Computed values

Formula; Symmetry; Functional; Ratio of the lowest phonon gap's upper edge to its lower (1 if there is no gap) by a learned potential; Zero-point energy by a learned potential [meV per atom]; Vibrational entropy at 298 K by a learned potential [J/(mol K)]
Mg8FeAl15O32; R-3m, rhombohedral; a learned potential, harmonic, on a structure that the potential relaxed and DFT didn't; 1; 88.4; 633